First-principles data

CdBe4Te5 (I-4, #82); DFT-r2SCAN; density ρ 5.27 g/cm3; decomposition energy (negative if stable) 26 meV per atom; E_coh per atom 3.22 eV/atom
Fm-3m Ag(110)/I23 Bi12SiO20(110); r2SCAN+rVV10 with HSE06 band edges (remark: this method failed a lab check: a barrier's change between two metals on one substrate); Schottky barrier height for electrons 0.717 eV; Schottky barrier height for holes 2.65 eV
LaZn2Sb2 (Cmcm, #63); DFT-r2SCAN; density of states at the Fermi level 0.36 per eV per atom
LiInTeSe (Cc, #9); r2SCAN+rVV10; conduction-band effective mass 0.26 m₀
CsLiHfSe3 (P2_1/m, #11); r2SCAN+rVV10; energy separation ΔE to the next valence band 0.00 eV
Re2GaC (P63/mmc); PET-OMat-S (machine-learned potential); C44 31.32 GPa; Voigt-Reuss-Hill Poisson ratio ν_VRH 0.437; longitudinal sound speed in the polycrystalline material 4.296 km s⁻¹; polycrystalline transverse sound velocity 1.441 km s⁻¹; elastic-constant Debye temperature TD 208.9 K
Ba8PN2 (C2/m, #12); r2SCAN+rVV10; second-order elastic constant C44 2.6 GPa; second-order elastic constant C55 5.0 GPa; second-order elastic constant C66 3.9 GPa; second-order elastic constant C15 -0.5 GPa; second-order elastic constant C25 1.2 GPa; second-order elastic constant C35 -0.4 GPa
ZnInAsSe (R3m, #160); DD-RSH-CAM; calculated lowest direct bandgap 1.123 eV
Ga2SiSe (I-42d, #122), F incorporated on the Se sublattice; r2SCAN with HSE06 band edges; zero-phonon line for electron capture in charge state 0 0.95 eV; reorganisation energy λ for electron capture by a centre of charge 0 0.69 eV; average phonon energy for electron capture in charge state 0 11 meV; HR factor S, lower limit (e⁻ capture, charge state 0) 60.6; classical barrier for electron capture by multiphonon emission at a center of charge 0 0.02 eV
YPdGa (Pnma, #62); r2SCAN+rVV10; E_form -0.9 eV/atom
YWN3 (C2/c, #15), W vacancy; DFT-HSE06 (remark: further charges may be stable); (−/2−) CTL above the VBM 2.94 eV; (−/2−) CTL below the CBM 0.44 eV
VSnO4 (I4_1md, #109), moments aligned in the same direction; optPBE-vdW; net magnetization 0.2 Bohr magnetons per atom
C10H8Cl2N2O2 (Cc); r2SCAN+rVV10 shifted to the HSE06 gap; refractive index at 589 nm in a direction 47° from the a axis 1.71; refractive index at 589 nm for light polarized along b 1.83; n (λ = 589 nm, E at 34° to c) 1.86
CuNb2O6 (C2/m, #12); r2SCAN+U; ⟨q_Bader⟩(Cu) 1.33 e; ⟨q_Bader⟩(Nb) 2.82 e; ⟨q_Bader⟩(O) -1.16 e
W3CoB4 (Pmm2, #25); DFT-r2SCAN; B–B nearest-neighbor distance 1.82 angstrom; Co–B nearest-neighbor distance 2.11 angstrom; W–B nearest-neighbor distance 2.22 angstrom
La8Ir3PtAu4 (R-3m, #166); DFT-r2SCAN; R(450 nm) 33 %; R(550 nm) 53 %; R(633 nm) 71 %; R(650 nm) 70 %
PaFe2B6 (Immm, #71); DFT-r2SCAN; volume-specific absorption cross-section σ_abs/V of a small sphere in H₂O (400–700 nm) 15 μm²/μm³; volume-specific absorption cross-section σ_abs/V of a small sphere in H₂O (700–1350 nm) 4.2 μm²/μm³
AgPS3 (P4_2/mnm, #136); r2SCAN+rVV10; hole effective mass mh* in the (001) plane 1.8 m₀; mh* (∥ c) 9.2 m₀
bixbyite Y2O3(111) surface; DFT-r2SCAN; γ_surf 1.1 J m⁻²; vs experiment: Y2O3 (cubic, Ia-3): mean surface energy = 1.66 J/m² (surface enthalpy)
GaAl2N3 (Cc, #9), interstitial N, at the allowed chemical potentials that minimize its formation energy; r2SCAN with HSE06 band edges (remark: further charges may be stable); formation energy (charge +3, Fermi level at VBM) 2.85 eV; formation energy (charge +2, Fermi level at VBM) 2.98 eV; formation energy (charge +1, Fermi level at VBM) 3.53 eV; formation energy (charge 0, Fermi level at VBM) 5.82 eV; formation energy (charge -1, Fermi level at VBM) 8.80 eV
SrPt3Cu2 (P6/mmm, #191); DFT-r2SCAN; cell volume per atom 17 Å³ per atom
W2Ga2Al7 (C2/m, #12); DFT-r2SCAN; electric field gradient Vzz at W 10.5 ×10²¹ V/m²; tungsten electric field gradient (EFG) asymmetry parameter 0.74; electric field gradient Vzz at Ga 8.68 ×10²¹ V/m²; gallium electric field gradient (EFG) asymmetry parameter 0.15; magnitude of the Ga quadrupole coupling constant 35.9 MHz; highest zero-field quadrupole resonance frequency of the Ga nuclei 18.0 MHz
Mg2NiSn2 (C2/m, #12); DFT-r2SCAN; R(450 nm) 56 %; R(550 nm) 55 %; R(633 nm) 53 %; R(650 nm) 53 %
Mo3Si4 (I4/mmm, #139); DFT-r2SCAN; E_form -0.4 eV/atom